Computed values

At the r2SCAN level, CrTe2 (space group Pa-3) shows a conventional cell volume of 305.2 Å³ and a number of formula units Z of 4. According to PET-OMAD-S+D3(BJ) (machine-learned potential), SiBiTe3 (space group R-3) has a conventional cell volume (hexagonal axes) of 885.7 Å³ and a number of formula units Z of 6. At the r2SCAN level, Fe₄Ni₅ (space group I4/mmm, #139) shows a conventional cell volume (Z = 2) of 201.4 Å³. At the r2SCAN level, Pb₃Hg₃SeTeS₄ (space group Cm, #8) shows a conventional cell volume of 710.5 Å³ and a number of atoms in the cell of 24. At the r2SCAN+rVV10 level, HfPdCuIn (space group F-43m, #216) shows a conventional cell volume of 265.9 Å³ and a number of formula units Z of 4. At the r2SCAN level, A15 Ti3Ir (space group Pm-3n) shows a conventional cell volume (Z = 2) of 125.3 Å³ and a volume per atom of 15.66 Å³. At the PBE+D3(BJ) level, Bi₂Sb₂STe₂Se₃ (space group Cm, #8) shows a conventional cell volume of 570.1 Å³ and a number of formula units Z of 2. At the PBEsol level, CoNiRuAl (space group I-4m2) shows a conventional cell volume of 95.45 Å³ and a number of formula units Z of 2. At the r2SCAN level, half-Heusler TiNiGe (space group F-43m, #216) shows a conventional cell volume of 177.4 Å³ and a number of atoms in the cell of 12. At the r2SCAN level, Gd2AuGe (space group Amm2) shows a conventional cell volume (Z = 2) of 195.0 Å³. According to PBE+U, CaCr2As2O10 (space group Fddd) has a conventional cell volume of 1469 Å³ and a number of atoms in the cell of 120. At the SevenNet-l3i5 (machine-learned potential) level, CdF2 (space group P42/mnm) shows a conventional cell volume of 96.42 Å³ and a number of atoms in the cell of 6. According to HSE06, CuGa2O2(PO4) (space group C2/c) has a conventional cell volume (40 atoms) of 763.6 Å³ and a volume per atom of 19.09 Å³. At the PET-OMAD-S (machine-learned potential) level, HfTa₂C₂ (space group Immm, #71) shows a conventional cell volume (10 atoms) of 134.2 Å³. According to BLYP, Li3VS4 (space group P-43m) has a conventional cell volume (8 atoms) of 229.3 Å³. According to r2SCAN, Y₉N₁₁ (space group P4/mmm, #123) has a conventional cell volume of 308.0 Å³ and a number of atoms in the cell of 20. According to r2SCANh, CrAs₂O₇ (space group P1, #1) has a conventional cell volume of 117.9 Å³ and a number of atoms in the cell of 10. At the PBE level, AlCo (space group R-3m) shows a conventional cell volume (hexagonal axes) of 74.28 Å³ and a number of atoms in the cell of 6. At the r2SCAN level, LiReO₄ (space group F-43m, #216) shows a conventional cell volume (Z = 4) of 601.2 Å³. According to PET-MAD-S 1.6 (machine-learned potential), KAgF3 (space group Pnma) has a conventional cell volume (Z = 4) of 317.6 Å³. According to LDA, TiCuAl (space group F-43m, #216) has a conventional cell volume of 184.8 Å³ and a number of atoms in the cell of 12. At the PBEsol level, Cs₂Rb₂Hg₂PAs (space group Pm, #6) shows a conventional cell volume of 312.7 Å³ and a number of formula units Z of 1. At the PBEsol level, Zn7S6Se (space group R3m) shows a conventional cell volume (hexagonal axes) of 825.1 Å³ and a number of formula units Z of 3. According to r2SCAN, PbCu(HF₂)F₄ (space group P-1, #2) has a conventional cell volume of 113.7 Å³ and a number of formula units Z of 1. According to PBE, Cs3LaF6 (space group Fm-3m) has a conventional cell volume (Z = 4) of 1113 Å³. According to r2SCAN, Y₂Ir₃Ge (space group R-3m, #166) has a conventional cell volume (hexagonal axes) of 320.4 Å³, a number of atoms in the cell of 18 and a volume per atom of 17.80 Å³. According to LAK, rock-salt InN (space group Fm-3m) has a conventional cell volume (Z = 4) of 104.1 Å³. According to r2SCAN+rVV10, CdTe (space group Pnma, #62) has a conventional cell volume of 263.9 Å³ and a number of formula units Z of 4. At the MACE-MPA-0 (machine-learned potential) level, Cr₂CoGe (space group P4/mmm, #123) shows a conventional cell volume of 47.88 Å³ and a number of atoms in the cell of 4. At the PBEsol level, HfSnO₄ (space group P-4m2, #115) shows a conventional cell volume (Z = 1) of 67.10 Å³. At the r2SCAN level, Mg2Rh3Ge (space group P-3m1) shows a conventional cell volume of 84.30 Å³, a number of atoms in the cell of 6 and a volume per atom of 14.05 Å³. According to r2SCAN, Ag₄TeSe₅ (space group I4/m, #87) has a conventional cell volume (20 atoms) of 437.6 Å³.